Within r2SCAN, CrRu2Zn (P4/mmm, no. 123) is found to have a field gradient's asymmetry (Zn) of 0.00, a quadrupole coupling size (Zn) of 1.81 MHz and a highest NQR line (Zn) of 0.543 MHz.
Within r2SCAN, the (10-10) face of YPtP (P-6m2, no. 187) (terminated by P over Y) is found to have a work function of 4.89 eV.